Computed values

Formula & Space group & System & Theory & Defect formation energy [eV] \\
\hline
Cd5HgS4Se2 & P3m1 & neutral S vacancy (site 4 of 4), 36-atom cell, from the pure elements & DFT-PBEsol & 2.74 \\
TaW4MoN6 & P-6m2 & neutral N vacancy (next to 3 Mo and 3 W), 48-atom cell, from the pure elements & DFT-r2SCAN & 0.11 \\
rhombohedral Al$_{2}$B$_{4}$N$_{5}$As & R3, rhombohedral & $\mathrm{V_{N}}^{×}$ (site 2 of 3), 48-site supercell, all Δμ = 0 relative to the elemental phases & PET-OMat-S (machine-learned potential) & 4.50 \\
tetragonal Ag$_{4}$Y$_{3}$Ca & P4/mmm, tetragonal & $\mathrm{V_{Ca}}^{×}$, Ca-rich regime & DFT-r2SCAN & 2.13 \\